DFT results

BaPbTe2 (R-3m) by r2SCAN+rVV10 => conventional cell volume (hexagonal axes, Z = 3) 463.8 Å³
Ni3Rh2 (Immm) by DFT-PBEsol => conventional cell volume 117.0 Å³, number of atoms in the cell 10, volume per atom 11.70 Å³